First-principles data

PoAlGaTe₄ (space group I4̄, #82) by r2SCAN+D4 => wavenumber of the lowest-lying optical phonon at the Brillouin zone centre (negative if imaginary) 65.92 cm-1, average ε∞ 11.01, zero-frequency electronic refractive index (directional average) 3.317
B₂S₃ (space group R3̄, #148) by HSE => computed electronic band gap 1.78 eV; vs observed: B2S3 (phase not stated): band gap 3.7 eV
LaCoRhAs2 (space group P4/nmm) by r²SCAN => partial DOS of La 5d states at EF per eV and La atom 0.39, partial DOS of La 4f states at EF per eV and La atom 0.084, partial DOS of Co 3d states at EF per eV and Co atom 0.50, partial DOS of Rh 4d states at EF per eV and Rh atom 0.77, partial DOS of As 4s states at EF per eV and As atom 0.020, partial DOS of As 4p states at EF per eV and As atom 0.23
Pd₇Sn (space group Fm3̄m, #225) by r²SCAN => closest Pd–Pd contact distance 2.80 Å, minimum Pd–Sn interatomic distance 2.80 Å
AgTa₄Se₆S₂ (space group C2/m, #12) by r2SCAN+rVV10 => CIELAB lightness 62, color coordinate a* -3, b* coordinate in CIELAB colour space -2, chroma (C*ab) 4
Mg₃RuO₅ (space group P1̄, #2) by r²SCAN => formation enthalpy -2.33 eV atom⁻¹
(310)-oriented Fe₃CoAl₄ surface (space group Cmmm, #65) by r²SCAN => surface energy γ 2.29 J m⁻²
Cd₆S₃Se₂Te (space group C2/m, #12) by r²SCAN => mass density 6.502 g/cm³, mean nearest-neighbour (NN) spacing 2.741 Å, a-axis lattice constant 17.42 Å, lattice parameter b 3.977 Å, c 8.000 Å, ∠(a, c) of the conventional cell 103.2 °
Sr₂Ni₄Ga₃ (space group Cmce, #64) by r²SCAN => ħω_p (intraband, unscreened) 3.23 eV, smallest eigenvalue of the unscreened plasma frequency tensor 3.08 eV, lowest plasmon frequency 13.11 eV, plasmonic FOM (−Re ε/Im ε) at 633 nm 0.34, percentage of solar radiation absorbed by an opaque slab 39 %, light transmittance τv of a 10 nm layer 30 %
(100)-oriented BaTe₃ surface (space group P4̄2₁m, #113), terminated by Te over BaTe by r2SCAN+rVV10 => surface energy γ 0.42 J m⁻²
NiSbF (space group Pmn21) by r²SCAN => worst-axis resistivity scaling figure of merit ρ0 × λ 237 ×10⁻¹⁶ Ω m²
BaGaH₅ (space group P2₁, #4) by r²SCAN => Froehlich coupling parameter of the electron polaron 1.91, electron polaron binding energy 147 meV, electron polaron mass 0.94 mₑ, hole Fröhlich parameter αh 2.34, E_bind of the hole polaron 180 meV, m_pol (holes) 1.7 mₑ
BiOsO₄ (space group P1̄, #2) by r2SCAN linear response => width of the magnon spectrum calculated by linear response 286 meV, θCW (linear response) -781 K, spin-wave velocity (linear response) 100.9 km s⁻¹, Néel temperature in the mean-field approximation (linear response) 1046 K
Ba₂ZrSnO₆ (space group Fm3̄m, #225), point defect As_O, site fraction 1/24 by SevenNet-l3i5 (machine-learned potential) => ΔE_sub 7.17 eV
ordered Cs₂S₀.₅Te₀.₂₅Se₀.₂₅ (space group C2/m, #12) by r²SCAN => formation enthalpy -1.24 eV atom⁻¹
Sc5GeTe5 (space group C2/m) by r2SCAN+rVV10 => elastic constant C46 0.3 GPa
HgSn₂Bi₂ (space group I4/mmm, #139) by r2SCAN+rVV10 => mass density 8.14 g/cm³, decomposition energy ΔEd (compound minus competing phases) 166 meV atom⁻¹, energy of cohesion 2.39 eV atom⁻¹, total density of states (TDOS) at EF 0.34 per eV per atom
15R-SiC (space group R3m, #160), -0.8% [112̄0] uniaxial strain by SevenNet-l3i5 (machine-learned potential) => wavenumber of the lowest-lying optical phonon at the Brillouin zone centre (negative if imaginary) 141.1 cm-1
K4EuP2S8 (space group Ibam) by r2SCAN+rVV10 => average Bader volume of K 21.3 Å3, average Bader volume of Eu 20.3 Å3, average Bader volume of P 9.9 Å3, average Bader volume of S 31.8 Å3
Tl₃Pb₂NpS₆ (space group C2/m, #12) by r2SCAN+rVV10 => lead electric field gradient (Vzz) -2.06 ×10²¹ V/m², (Vxx − Vyy)/Vzz at the Pb site 0.92
Ti2Pt2PbSi (space group R3m) by r²SCAN => atomic volume 18.8 Å³/atom
(102)-oriented CdBeS₂ surface (space group I4̄2d, #122) by r²SCAN => surface ionisation energy 6.50 eV
K₅Hg₃F₁₂ (space group P6̄2m, #189) by r²SCAN => mass density 4.83 g/cm³
Sr₂RhO₄ (space group I4/mmm, #139) by r2SCAN, with independent particles => extinction coefficient k of the film at 248 nm 0.87, optical constant n of the film at a wavelength of 248 nm 2.51